{"compound": "MgCl2", "space_group": "Pna21", "method": "DFT (PBEsol)", "unit cell volume (12 atoms) [Å³]": 345.3}
{"compound": "CdZnGe2P4", "space_group": "I-4", "method": "hybrid DFT (HSE06)", "unit cell volume (16 atoms) [Å³]": 340.5, "volume per atom [Å³]": 21.28}
{"compound": "ThCr2Si2-type BaFe2As2", "method": "DFT (PBE)", "remark": "doubtful", "unit cell volume (10 atoms) [Å³]": 197.7, "volume per atom [Å³]": 19.77}
{"compound": "La2Cu2AlInGa4", "space_group": "Pmm2", "method": "DFT (PBEsol)", "unit cell volume (10 atoms) [Å³]": 193.9}
{"compound": "MgNi2Al", "space_group": "No. 194", "method": "MACE-MPA-0 (machine-learned potential)", "unit cell volume (Z = 2) [Å³]": 112.9, "volume per atom [Å³]": 14.12}
{"compound": "LaLuNi6Cu4", "space_group": "No. 191", "method": "HISS+SOC", "unit cell volume [Å³]": 168.6, "number of formula units Z": 1}
{"compound": "PbTi2SnO6", "space_group": "No. 38", "method": "BLYP", "unit cell volume [Å³]": 301.2, "number of atoms in the cell": 20}
{"compound": "NbP", "space_group": "P-6m2", "method": "DFT (r2SCAN)", "unit cell volume (2 atoms) [Å³]": 32.04}
{"compound": "PbSiSe3", "space_group": "R3m", "method": "rev-vdW-DF2", "unit cell volume (hexagonal axes) [Å³]": 379.1, "number of formula units Z": 3, "volume per atom [Å³]": 25.28}
{"compound": "GdY3V4O16", "space_group": "C222", "method": "r2SCAN+U", "unit cell volume (Z = 2) [Å³]": 644.6, "volume per atom [Å³]": 13.43}
{"compound": "ZnHfO3", "space_group": "R-3", "method": "SevenNet-l3i5 (machine-learned potential)", "unit cell volume (hexagonal axes, 30 atoms) [Å³]": 357.6}
{"compound": "Ni21B6Pb2", "space_group": "No. 225", "method": "DFT (PBE)", "unit cell volume [Å³]": 1204, "number of atoms in the cell": 116}
{"compound": "Be3Hg3SeTe5", "space_group": "No. 156", "method": "hybrid DFT (HSE06)", "unit cell volume [Å³]": 330.7, "number of atoms in the cell": 12}
{"compound": "Ir2Ni", "space_group": "P-3m1", "method": "PET-OMat-S (machine-learned potential)", "unit cell volume [Å³]": 40.37, "number of formula units Z": 1}
{"compound": "YPd2P2", "space_group": "No. 123", "method": "LAK", "unit cell volume [Å³]": 86.16, "number of atoms in the cell": 5}
{"compound": "monoclinic LaS2", "method": "hybrid DFT (HSE06)", "unit cell volume (12 atoms) [Å³]": 276.4}
{"compound": "Cu24Ta7PSe32", "space_group": "No. 215", "method": "r2SCANh", "unit cell volume (Z = 1) [Å³]": 1494, "volume per atom [Å³]": 23.34}
{"compound": "C12H12N2Po2", "space_group": "No. 2", "method": "r2SCAN+D3(BJ)", "remark": "doubtful: the cell isn't fully relaxed", "unit cell volume (28 atoms) [Å³]": 323.5, "volume per atom [Å³]": 11.55}
{"compound": "Mg2In3Te5", "space_group": "No. 71", "method": "r2SCAN+rVV10", "unit cell volume [Å³]": 567.4, "number of atoms in the cell": 20}
{"compound": "Cr3Si-type V3Pt", "method": "vdW-DF-cx", "unit cell volume (8 atoms) [Å³]": 108.7, "volume per atom [Å³]": 13.59}
{"compound": "K3Mg2PaO6", "space_group": "C2/m", "method": "DFT (r2SCAN)", "unit cell volume [Å³]": 341.3, "number of formula units Z": 2}
{"compound": "Ba2Pb2Hf3ZrO12", "space_group": "No. 115", "method": "hybrid DFT (HSE06)", "unit cell volume [Å³]": 287.5, "number of formula units Z": 1}
{"compound": "BeCN2", "space_group": "No. 119", "method": "DFT (PBEsol)", "unit cell volume (8 atoms) [Å³]": 75.21}
{"compound": "Co4Pd3Ni", "space_group": "No. 71", "method": "DFT (PBEsol)", "unit cell volume (16 atoms) [Å³]": 194.1}